Computed values

F6 K1 Mg2 Rb1 in P4/mmm | PBE0 | unit cell volume 132.1 Å³ | number of atoms in the cell 10
Cu2 K1 Na1 S1 Te1 in Pmmn | r2SCANh | unit cell volume 361.2 Å³ | number of formula units Z 2 | volume per atom 30.10 Å³
P2 Te1 in P6₃/mmc | SCAN | unit-cell volume 152.4 Å³ | number of atoms in the cell 6 | volume per atom 25.41 Å³
Tl3PrS3 in P21/m | r2SCAN+rVV10 | volume of the unit cell 424.2 Å³ | number of formula units Z 2
baddeleyite-type TaNO | PBEsol | unit cell volume 127.2 Å³ | number of formula units Z 4
Ca1 Cl4 Cs2 in Cmcm | r2SCAN+rVV10 | unit-cell volume (28 atoms) 964.0 Å³
Ba1 Ca1 Mo4 O8 in Amm2 | PBEsol | unit cell volume 325.5 Å³ | number of formula units Z 2 | volume per atom 11.63 Å³
Al2 Ca2 Zn1 in C2/m | r2SCAN | cell volume (Z = 4) 482.4 Å³
NiCu6Sn in P21/m | r2SCAN | volume of the unit cell 1013 Å³ | number of atoms in the cell 80 | volume per atom 12.66 Å³
Ir2 P2 Y1 in P4/nmm | PET-MAD-S 1.6 (machine-learned potential) | unit cell volume 160.4 Å³ | number of formula units Z 2
ordered Zn₀.₇₅Hg₀.₂₅Te in P4̄3m | PBEsol+D3(BJ)-ATM | cell volume (8 atoms) 227.9 Å³
Ni2 O1 Se1 in P4/mmm | PET-OMat-S (machine-learned potential) | conventional cell volume 55.34 Å³ | number of formula units Z 1
Ca3 Cd4 P6 Sr1 in Cm | PET-OMAD-S (machine-learned potential) | cell volume 616.2 Å³ | number of atoms in the cell 28
Ba1 Ca3 F40 Ti8 in Cm | PBE0 | cell volume V 1720 Å³ | number of atoms in the cell 104
Cr3 Ta4 in P6/mmm | SCAN+rVV10 | unit cell volume (Z = 1) 104.5 Å³
KLi2YI6 in R3 | r2SCAN+rVV10 | volume of the conventional unit cell (hexagonal axes) 1104 Å³ | number of formula units Z 3
In2 Rh1 Zn1 in P4₂/mnm | r2SCAN | volume of the conventional unit cell (16 atoms) 330.7 Å³
Ge1 Pt6 Si1 Ta1 in P6̄ | PET-OMAD-S (machine-learned potential) | volume of the unit cell 137.9 Å³ | number of atoms in the cell 9
ordered Sc₀.₅In₀.₅N in Pmmn | PBE | cell volume 98.36 Å³ | number of atoms in the cell 8
Ru2Si in P-62m | rMS-RPBEl | volume of the conventional unit cell 120.4 Å³ | number of atoms in the cell 9
BaBPO5 in P3221 | LDA | volume of the conventional unit cell (Z = 3) 295.1 Å³
CsAuS in Cmcm | r2SCAN | unit cell volume 407.7 Å³ | number of atoms in the cell 12
spinel CdIn2O4 in Fd-3m | PBE | unit cell volume 808.1 Å³ | number of formula units Z 8 | volume per atom 14.43 Å³
B1 Ga1 K2 O4 in F4̄3m | PBEsol | cell volume V 431.6 Å³ | number of atoms in the cell 32